r2SCAN predicts that Rb2ReH9 in P-62m has an electron effective mass in the ab plane of 3.7 mₑ and an electron mass parallel to the c-axis of 0.93 mₑ.

r2SCAN gives CsN₂O₈V in P2₁2₁2₁ an electron effective mass along a of 0.84 mₑ.

r2SCAN gives Na₃Rh₂Se₆V in C2/m a conduction-band effective mass normal to the (001) plane of 1.7 mₑ, a me* along b of 3.7 mₑ and an electron effective mass along a of 3.9 mₑ.

r2SCAN gives CaSeO4 in P21/c an electron effective mass in a direction tilted 16 degrees from the c axis of 0.58 mₑ, a me* along b of 0.59 mₑ and an effective mass of electrons at an angle of 16° to the normal of the (100) plane of 0.74 mₑ.